compound & space group & system & theory & remark & result & experiment \\
\hline
MnSb$_4$Se$_7$ & C2/m, No. 12 & - & r²SCAN+rVV10 & - & ratio of bulk to shear moduli (K/G) 1.69; longitudinal speed of sound 3.21 km s⁻¹; sound velocity v$_T$ (shear mode) 1.85 km s⁻¹; average sound velocity 2.05 km s⁻¹; Debye temp. 205 K; minimum lattice thermal conductivity κ$_{min}$ 0.43 W/mK & - \\
NaSnN & P63mc & at 300 K & r²SCAN+rVV10 & - & median mean free path of heat carriers 44 nm; κ-weighted median phonon speed 2.7 km s⁻¹; median lifetime of heat-carrying phonons 14 ps & - \\
InAgTi$_3$Zr$_3$ & R3, No. 146 & - & SevenNet-l3i5 (machine-learned potential) & - & transverse elastic wave velocity in the polycrystal 1.912 km s⁻¹; Debye temperature from elastic constants 237.1 K & - \\
Al$_5$Ni$_2$Zr(100) surface & I4/mmm, No. 139 & 6.0 Å thick layer & r²SCAN+SOC & - & D(E) averaged from about 0.2 eV below to about 0.2 eV above E$_F$ 0.386 states/eV per atom & - \\
Sn$_3$Zn$_6$Ba$_2$ & P$\bar{6}$2m, No. 189 & - & r2SCAN & - & average Bader volume of Ba 27.6 Å³; average Bader volume of Zn 20.3 Å³; average Bader volume of Sn 31.1 Å³ & - \\
ZnCo$_2$Y$_3$ & P4/mmm, No. 123 & - & PBEsol+SOC & - & D(E) averaged from about 0.2 eV below to about 0.2 eV above E$_F$ 0.630 states/eV per atom; maximum site-projected spin moment 0.557 μ_B; maximum absolute local orbital moment 0.043 μ_B & - \\
Y2IrPd3Ge4 & P-4m2 & - & r2SCAN & - & imaginary dielectric function ε$_2$ (interband only) at 3 eV 9.3; imaginary dielectric function ε$_2$ (interband only) at 5 eV 7.8 & - \\
TaBiPbBaO$_6$ & Cm, No. 8 & - & r2SCAN & - & minimum optical phonon frequency ω$_{min}$ at the Γ point (imaginary modes negative) 49.95 cm⁻¹ & - \\
GaO & Pbca & gap: G0W0, wavelength: 589, thickness: 500 & G₀W₀@r²SCAN & - & computed G0W0 band gap to which the spectrum is shifted 3.81 eV & - \\
ordered InAs$_{0.5}$P$_{0.5}$ & I$\bar{4}$2d, No. 122 & magnesium substituting for indium, at the allowed chemical potentials that minimize its formation energy & r²SCAN+rVV10 with HSE06 band edges & - & formation energy with the Fermi level at midgap 0.60 eV & - \\
alpha-quartz SiO2 & P3221 & F on O's site next to F on O's site & PBE0 & - & binding energy (positive if bound) for F$_{\mathrm{O}}$[+] + F$_{\mathrm{O}}$[+] ⇌ (F$_{\mathrm{O}}$–F$_{\mathrm{O}}$)[2+] -0.59 eV; binding energy (positive if bound) for F$_{\mathrm{O}}$[−] + F$_{\mathrm{O}}$[+] ⇌ (F$_{\mathrm{O}}$–F$_{\mathrm{O}}$)[0] 3.02 eV; binding energy (positive if bound) for F$_{\mathrm{O}}$[−] + F$_{\mathrm{O}}$[−] ⇌ (F$_{\mathrm{O}}$–F$_{\mathrm{O}}$)[2−] -0.82 eV & - \\
TiFeKS$_3$ & Cmcm, No. 63 & - & r2SCAN & - & potassium electric field gradient (V$_{zz}$) 1.34 ×10²¹ V/m²; EFG asymmetry parameter η at the K site 0.95; absolute value of eQV_zz/h at the potassium nucleus 1.96 MHz; frequency of the uppermost K NQR line 1.12 MHz; iron electric field gradient (V$_{zz}$) 3.67 ×10²¹ V/m²; EFG asymmetry parameter η at the Fe site 0.86 & - \\
Sr3PdAs2 & Pnma & - & r²SCAN+rVV10 & - & minimum Pd–As interatomic distance 2.65 Å; minimum Sr–Pd interatomic distance 3.04 Å & - \\
HgZn2O3 & Pc & - & r²SCAN+rVV10 & - & computed min. direct gap 1.16 eV & - \\
CdSn3Se4 & P4/mmm & (110) surface, 5.9 Å film & BLYP & - & computed energy band gap 0.6 eV & - \\
Ni$_2$Co & Cmcm, No. 63 & - & r²SCAN+SOC & - & net spin magnetization 1.24 T & - \\
scandium pyrosilicate (Sc$_2$Si$_2$O$_7$) & P2$_1$/c, No. 14 & - & r²SCAN+D3(BJ) & - & average high-frequency dielectric constant 3.368; zero-frequency electronic refractive index (directional average) 1.835 & Sc2Si2O7 (C2/m): refractive index = 1.803 (at 589 nm, greatest principal value) \\
AlGaNP & P3m1, No. 156 & - & SOGGA11 & without LO-TO splitting & highest phonon wavenumber at q = 0 (without LO–TO splitting) 705 cm⁻¹ & - \\
Zn$_3$Be$_3$S$_5$Se & P3m1, No. 156 & - & r²SCAN+D3(BJ) & - & computed minimum direct band gap 2.854 eV & - \\
Am$_3$Mn$_2$Sb$_3$O$_{14}$ & R$\bar{3}$m, No. 166 & - & r²SCAN+U & - & average Bader volume of Mn 10.6 Å³; average Bader volume of Am 17.3 Å³; average Bader volume of Sb 9.0 Å³; average Bader volume of O 13.1 Å³ & - \\
CuPtYLa & Amm2, No. 38 & - & PBEsol & - & K$_0$ 81 GPa & - \\
Cd$_5$PoS$_4$ & I$\bar{4}$m2, No. 119 & - & r²SCAN+rVV10 & - & density of states at the Fermi energy including spin-orbit interaction 0.002 per eV per atom & - \\
Hg$_3$Fr$_2$Cl$_8$ & Cm, No. 8 & - & r²SCAN+rVV10 & - & average Bader volume of Fr 42.7 Å³; average Bader volume of Hg 24.0 Å³; average Bader volume of Cl 31.4 Å³ & - \\
CuSb$_2$S$_4$ & Fd$\bar{3}$m, No. 227 & - & r2SCAN & - & ε′(633 nm) 15; ε″(633 nm) 5.2 & - \\
ordered In$_{1.5}$Ga$_{0.5}$Bi & Pmc2$_1$, No. 26 & - & r²SCAN+rVV10 & - & reflectivity (450 nm) 75 %; reflectivity (550 nm) 75 %; reflectivity (633 nm) 77 %; reflectivity (650 nm) 77 % & - \\
Al$_3$Ni$_4$Ta & R$\bar{3}$m, No. 166 & - & r2SCAN & - & imaginary dielectric function ε$_2$ (interband only) at 0.5 eV 43; imaginary dielectric function ε$_2$ (interband only) at 0.75 eV 33; imaginary dielectric function ε$_2$ (interband only) at 1 eV 27; imaginary dielectric function ε$_2$ (interband only) at 1.25 eV 23; imaginary dielectric function ε$_2$ (interband only) at 1.5 eV 23; imaginary dielectric function ε$_2$ (interband only) at 2 eV 15 & - \\
Ca$_3$S$_2$Te & P$\bar{3}$m1, No. 164 & - & PBEsol & - & static dielectric constant 13 & - \\
Sc$_3$Ge$_5$ & Fdd2, No. 43 & - & r2SCAN & - & volume per atom 19 Å³/atom & - \\
V$_3$Fe$_2$CuO$_{12}$ & P$\bar{1}$, No. 2 & - & r²SCAN+U & - & elastic constant C$_{44}$ 27.1 GPa; elastic constant C$_{55}$ 38.9 GPa; elastic constant C$_{66}$ 30.3 GPa; elastic constant C$_{14}$ 0.4 GPa; elastic constant C$_{15}$ -11.1 GPa; elastic constant C$_{16}$ -1.2 GPa & - \\
Pbcn W2C(010) on P63/mmc Ti(0001), fit 2 & - & - & r²SCAN+rVV10 & - & work per unit area to separate the interface into two free surfaces 5.63 J m-2; closest atomic contact across the interface 2.10 Å; interfacial contact potential -0.0196 eV & - \\
AuAg$_6$Ba$_{12}$ & R$\bar{3}$, No. 148 & - & r2SCAN & - & silver electric field gradient (V$_{zz}$) -5.36 ×10²¹ V/m²; EFG asymmetry parameter η at the Ag site 0.25 & - \\
InPd$_2$Sr$_8$ & C2/m, No. 12 & - & r2SCAN & - & palladium electric field gradient (V$_{zz}$) -2.01 ×10²¹ V/m²; EFG asymmetry parameter η at the Pd site 0.26; absolute value of eQV_zz/h at the palladium nucleus 32.1 MHz; frequency of the uppermost Pd NQR line 9.51 MHz; indium electric field gradient (V$_{zz}$) 0.98 ×10²¹ V/m²; EFG asymmetry parameter η at the In site 0.19 & - \\